Calculated properties

intermetallic Ru2PtGa4 [I4/mmm], neutral point defect He(i), 28-atom supercell, referenced to the pure elements; MACE-MPA-0 (machine-learned potential); ΔEf 0.43 eV